When EuBO3 (P212121) (U: 5, valence: 3) is calculated with r2SCAN+U, with Eu³⁺ and U = 5 eV, the highest filled 4f level in r2SCAN+U is -3.7 eV and the energy position of the first unoccupied 4f state from r²SCAN+U is 2.0 eV.